First-principles data

compound, symmetry, theory, remark, total magnetic moment per formula unit [μB]
Ag2InSbO6, "Fmmm, No. 69", r²SCAN+rVV10, -, 0.00
Ba4Nb2O9, "P63/m, No. 176", hybrid DFT (HSE06), -, 0.00
RbAgCd2, "R3m, No. 160", vdW-DF3-opt2, -, 0.00
NiTa2O6, Pbcn, r²SCAN+U, the magnetic order is undecided, 2.00
CoCrVO5, C2/c, PBE+U, -, 0.00
Ba3CuAg, "P21/m, No. 11", r²SCAN+rVV10, -, 0.39
SrCaTi2O6, "Pmn21, No. 31", hybrid DFT (HSE06), -, 0.00
Pd2Co7Sn3, "P3m1, No. 156", DFT-PBE, another spin order may be lower, 9.48
Li2Al, Cmcm, r²SCAN+rVV10, -, 0.00
NiRuTaTe2, "P-1, No. 2", r²SCAN+rVV10, -, 0.00
La2ZnO4, Cmce, hybrid DFT (HSE06), -, 0.00
Zr4AlPb2N2, "P63/mmc, No. 194", DFT (r2SCAN), -, 0.00